Simulation summary

Zn2Al3 in P-3m1 / rMS-RPBEl / cell volume: 88.02 Å³ / number of formula units Z: 1
ScInGaN3 in P3m1 / PBE / unit cell volume: 68.42 Å³ / number of atoms in the cell: 6